DFT results

W3MoSe8 in P-6m2, no. 187 by r2SCAN+rVV10 => total spin moment 0.00 μB per formula unit
Sc3O4 in Pm-3m, no. 221 by r2SCAN => magnetic moment per formula unit 0.00 μB